Within r²SCAN, Pd6BiO8 in Fm-3m is found to have a mean net atomic charge of Bi from Bader analysis of 2.11 e, a mean net atomic charge of Pd from Bader analysis of 0.94 e and a mean net atomic charge of O from Bader analysis of -0.97 e.
BiIn2Pt9 in P4/mmm was studied in r²SCAN, where its unscreened Drude plasma energy equals 2.43 eV, its unscreened plasma energy (minimum over polarisation directions) equals 2.17 eV, its lowest plasmon energy ħω_pl equals 21.93 eV, its −Re(ε)/Im(ε) at a wavelength of 633 nm equals 0.02, its solar absorptance of an opaque sample equals 38 % and its daylight transmittance of a 10 nm film equals 13 %.
Within HSE06 + SOC, In2CuAgTe4 in I-4 is found to have an undoped thermopower at 600 K with ∇T along a of -422 μV K⁻¹, an undoped thermopower at 900 K with ∇T along a of -274 μV K⁻¹, an undoped c-axis Seebeck coefficient at 600 K of -393 μV K⁻¹ and an undoped c-axis Seebeck coefficient at 900 K of -241 μV K⁻¹.
Within revTPSS, Cs3AuBr2 in I4/mmm is found to have a V/N of 50 Å³ per atom.
chalcopyrite AlGaAs2 in I-42d was studied in r²SCAN (remark: signs depend on the cell's orientation), where its EO coefficient r63 equals -1.65 pm/V and its EO coefficient r41 equals -1.64 pm/V.
Cs3PdS2 in R-3c was studied in r2SCAN+rVV10, where its magnetic moment per atom equals 0.2 μ_B/atom.
P63/mmc MoTe2(0001) grown on I-42m Cu2CdSiTe4(001) was studied in r2SCAN+rVV10, where its ideal work of separation equals 0.330 J/m^2, its shortest distance across the interface equals 2.64 Å and its interface dipole (ID) equals -0.357 eV.
Within r²SCAN, VZr2Si2 in P4/mbm is found to have a G of 99.2 GPa, an E of 242 GPa, a Poisson's ratio ν of 0.22, a calculated density of 5.62 g/cm^3, a B of 144 GPa and a universal anisotropy of 0.44.
Within r2SCAN+rVV10, amorphous Si81N19 at 2.289 g/cm³ (remark: a learned potential made the glass) is found to have a k_min(300 K) in the Cahill-Pohl model of 1.1 W/m-K, a high-temperature amorphous limit of thermal conductivity (Cahill–Pohl) of 1.4 W/m-K, a longitudinal sound speed c_L of 7.77 km s⁻¹ and a shear sound velocity of 4.73 km s⁻¹.
Within r²SCAN, rhombohedral elemental antimony in R-3m (+1% biaxial strain in the (11-20) plane) is found to have a computed energy gap of 0.0 eV. Measurements on unstrained Sb (amorphous) find a band gap of 0.1 eV.
SnCd2GeBr8 in P-1 was studied in r2SCAN+SOC (remark: doubtful: it includes the strain energy of another functional's geometry), where its formation energy per atom equals -1.0 eV atom⁻¹.
Within r²SCAN, a neutral Vac_Ni center in Ga2Ni2Ba in I4/mmm (25-atom cell, from the pure elements) is found to have a formation enthalpy of 0.0 eV.
NbMnBa2S6 in Fm-3m was studied in r2SCAN + SOC, where its m_L(Nb) with spins along the c direction equals -0.006 Bohr magnetons and its orbital magnetic moment of niobium with spins along the a axis equals 0.000 Bohr magnetons.
Within r²SCAN, a neutral Si vacancy in Ti4GeSi7 in P-1 (site 2i at 0.17 0.62 0.78, Si-rich) is found to have an unrelaxed E_form of 1.15 eV and a ΔM_net of 0.0 Bohr magnetons.
Within r2SCAN with HSE06 band edges, a Vac_B center in Bi2BaB4O10 in P21/c (site 4e at 0.2 0.13 0.66) (remark: further charges may be stable) is found to have a trap level E_t − E_v (-/3-) of 2.15 eV and a trap depth E_c − E_t (-/3-) of 2.55 eV.
Within r²SCAN, discandium carbide (Sc2C) in P63/mmc is found to have a number of interstitial electrons per formula unit of 0.03.
Within r2SCAN+rVV10, Na2Rb2P2Se6 in C2/m is found to have a V/N of 30 Å³ per atom.
Within r2SCAN+D3(BJ), vanadium(IV) sulfide (VS2) in Fmm2 is found to have a reflectance R at λ = 589 nm of 42.22 %, a 589 nm refractive index of 3.924, a k (589 nm) of 1.709, a 193 nm refractive index of 1.074 and a k (193 nm) of 1.938.
Within r²SCAN, GaTb3O6 in Cmc21 is found to have a mean net atomic charge of Tb from Bader analysis of 2.19 e, a mean net atomic charge of Ga from Bader analysis of 1.85 e and a mean net atomic charge of O from Bader analysis of -1.40 e.
N-type carriers in AuCoSe2 in R-3m was studied in r2SCAN + SOC (remark: The undoped crystal's own electrons and holes change the coefficient by 10 μV/K or more up to 10²⁰ per cm³ at 300 K, up to 10²⁰ at 600 K and up to 10²¹ at 900 K, and the second set's often at heavier doping and lower temperature too. Those values hang on the overlap, and on giving electrons and holes the same relaxation time. r2SCAN can close a real gap. HSE06 gives these bands a gap of 0.36 eV), where its thermopower S with 1e+18 carriers/cm³ at 900 K equals -95 μV K⁻¹, its thermopower S with 1e+19 carriers/cm³ at 900 K equals -97 μV K⁻¹, its thermopower S with 1e+20 carriers/cm³ at 900 K equals -112 μV K⁻¹ and its thermopower S with 1e+21 carriers/cm³ at 900 K equals -127 μV K⁻¹.
Within LDA, HfNb3Mn4Ge4 in P-62m is found to have a V/N of 14 Å³ per atom.
AgLuCsTe3 in Cmcm was studied in r2SCAN+rVV10, where its shortest Ag–Te distance equals 2.75 Å, its shortest Lu–Te distance equals 3.01 Å and its shortest Cs–Te distance equals 3.83 Å.
Within r2SCAN+rVV10, Sr3Se2S in P-3m1 is found to have a formation energy per atom of -2.4 eV atom⁻¹.
Within r²SCAN, LaYCu2S4 in P-3m1 (+0.75% biaxial strain in the (11-20) plane) is found to have a mean electronic dielectric constant ε_∞ of 5.093 and a n_avg (long-wavelength limit, mean over directions) of 2.257.